Computed values

Within DFT (r2SCAN), V3Ru4Ge (R-3m) is found to have an ε_2^inter(0.5 eV) of 50, an ε_2^inter(0.75 eV) of 37, an ε_2^inter(1 eV) of 26, an ε_2^inter(1.25 eV) of 27, an ε_2^inter(1.5 eV) of 39 and an ε_2^inter(2 eV) of 43.
ScHf2ZrAs4 (P2/m) was studied in DFT (r2SCAN), where its ε_2^inter(0.5 eV) equals 31, its ε_2^inter(0.75 eV) equals 12, its ε_2^inter(1 eV) equals 8.8, its ε_2^inter(1.25 eV) equals 7.8, its ε_2^inter(1.5 eV) equals 7.2 and its ε_2^inter(2 eV) equals 9.0.
Sr3Ca2Rh2 (C2/m) was studied in DFT (r2SCAN), where its ε_2^inter(0.5 eV) equals 42, its ε_2^inter(0.75 eV) equals 26, its ε_2^inter(1 eV) equals 25, its ε_2^inter(1.25 eV) equals 18, its ε_2^inter(1.5 eV) equals 18 and its ε_2^inter(2 eV) equals 12.
Within DFT (r2SCAN), ScNi2Pt (P4/mmm) is found to have an ε_2^inter(3 eV) of 19 and an ε_2^inter(5 eV) of 7.1.
YMg11Cu (C2/m) was studied in DFT (r2SCAN), where its ε_2^inter(3 eV) equals 6.7 and its ε_2^inter(5 eV) equals 1.5.
V6WMo5 (Immm) was studied in DFT (r2SCAN), where its ε_2^inter(0.5 eV) equals 55, its ε_2^inter(0.75 eV) equals 34, its ε_2^inter(1 eV) equals 29, its ε_2^inter(1.25 eV) equals 27, its ε_2^inter(1.5 eV) equals 28 and its ε_2^inter(2 eV) equals 27.
Sc2MgIr4Al (P4/mmm) was studied in DFT (r2SCAN), where its ε_2^inter(0.5 eV) equals 11, its ε_2^inter(0.75 eV) equals 7.4, its ε_2^inter(1 eV) equals 14, its ε_2^inter(1.25 eV) equals 27, its ε_2^inter(1.5 eV) equals 33 and its ε_2^inter(2 eV) equals 20.
Within DFT (r2SCAN), SrCa2Zn6 (P6/mmm) is found to have an ε_2^inter(0.5 eV) of 50, an ε_2^inter(0.75 eV) of 19, an ε_2^inter(1 eV) of 19, an ε_2^inter(1.25 eV) of 21, an ε_2^inter(1.5 eV) of 17 and an ε_2^inter(2 eV) of 5.9.